Computed values

r2SCAN gives Au8Ag6Pt [R-3] a total DOS at the Fermi energy calculated with SOC of 0.29 per eV per atom.

Experiment gives unstrained TiO2 (brookite, Pbca) a static permittivity of 80 (natural mineral sample). r2SCAN+D3(BJ)-ATM gives brookite TiO2 [Pbca] (+1.6% uniaxial strain along [001], other dimensions held) a static dielectric constant of 65.6.

r2SCAN+rVV10 gives AuCsBr2Cl6 [P1] an average volume per atom of 31.0 A^3/atom.

r2SCAN and r2SCAN+rVV10 predicts that MoW3Se2S6 [P-6m2] has a highest polar LO phonon frequency of 468 cm^-1.